Calculated properties

| Crystal | Symmetry | System | Functional | Remark | Result |
|---|---|---|---|---|---|
| Ag2CuIn | I4/mmm | - | hybrid DFT (HSE06) | - | lowest optical phonon at the zone centre (negative if imaginary) 80.28 cm⁻¹ |
| V2MnIr2CuGa2 | P-4m2 | - | DFT (r2SCAN) | - | states at Fermi level with spin-orbit coupling 0.37 per eV per atom |
| Hf₄AuSb | C2/m, No. 12 | - | DFT (r2SCAN) | - | interband ε2 (0.5 eV) 26; interband ε2 (0.75 eV) 27; interband ε2 (1 eV) 27; interband ε2 (1.25 eV) 25; interband ε2 (1.5 eV) 27; interband ε2 (2 eV) 20 |
| CaPd3V4O12 | Im-3 | (211) surface, ending in O over O and O | DFT (r2SCAN) | - | work function 5.7 eV |
| La₅ZnGa₂ | I4/mcm, No. 140 | - | DFT (r2SCAN) | - | computed band gap 0.0 eV |
| Ca2HfO4 | Pbca | - | hybrid DFT (HSE06) | - | computed least direct gap 6.16 eV; computed band gap with spin-orbit coupling 6.06 eV; computed least direct gap with spin-orbit coupling 6.12 eV |
| Nb2Fe5SiB2 | P4/mbm | - | DFT (r2SCAN) | - | field gradient Vzz (B) 0.04 ×10²¹ V/m²; field gradient's asymmetry (B) 0.75; quadrupole coupling size (B) 0.042 MHz; highest NQR line (B) 0.023 MHz |
| ordered In₀.₃₇₅Ga₀.₆₂₅Sb | P4̄m2, No. 115 | neutral V_In (site 2 of 2), 32-atom cell, from the pure elements | PBEsol+D3 | doubtful: it includes the strain energy of another functional's geometry | formation energy 1.7 eV |
| CmCu₂P₂ | P3̄m1, No. 164 | - | DFT (r2SCAN) | - | resistivity times mean free path along worst axis 14.0 ×10⁻¹⁶ Ω m²; spin polarisation of current 54 % |
| Janus SnSeS | P3m1 | - | r2SCAN+rVV10 | - | mean phonon frequency (Sn) 134 cm-1; mean phonon frequency (Se) 150 cm-1; mean phonon frequency (S) 234 cm-1 |
| Zr₆O₁₁ | Pmm2, No. 25 | - | DFT (r2SCAN) | - | vibrational free energy (50 K) 66 meV/atom; vibrational free energy (100 K) 64 meV/atom; vibrational free energy (200 K) 55 meV/atom; vibrational free energy (298 K) 38 meV/atom; vibrational free energy (600 K) -49 meV/atom; vibrational free energy (1000 K) -220 meV/atom |
| YRuO₄ | P2₁/c, No. 14 | - | r2SCAN shifted to the HSE06 gap | - | refractive index at 589 nm (at 5° from a) 3.15; refractive index at 589 nm (along b) 3.42; refractive index at 589 nm (nearly perpendicular to the ab plane) 3.58 |
| CaCdSi | P4/nmm, No. 129 | - | BEEF-vdW | - | density of states within about 0.4 eV of the Fermi level 0.224 states/eV per atom |
| La2Co3 | Cmce | - | DFT (r2SCAN) | - | bulk modulus 64 GPa |
| Ba₂LaAlS₅ | Cmc2₁, No. 36 | - | r2SCAN and r2SCAN+rVV10 | - | static dielectric constant 12 |
| NaGaTeSe | Cc, No. 9 | - | r2SCAN+rVV10 | - | energy above hull 16 meV/atom; cohesive energy 3.18 eV/atom; density 4.33 g/cm³; formation energy with spin-orbit coupling -0.837 eV/atom |